First-principles data

1. 1L-W0.75Mo0.25Te2/1L-GaS: HSE06 with r²SCAN's spin-orbit shift calculated band gap Eg of GaS 3.30 eV, calculated band gap Eg of W0.75Mo0.25Te2 1.22 eV
2. 1L-WTeS/1L-WTeSe: HSE06 with r²SCAN's spin-orbit shift calculated band gap Eg of WTeSe 1.493 eV, calculated band gap Eg of WTeS 1.649 eV
3. 1L-ZrNI/1L-WSi2N4: HSE06 with r²SCAN's spin-orbit shift calculated band gap Eg of WSi2N4 2.73 eV, calculated band gap Eg of ZrNI 1.17 eV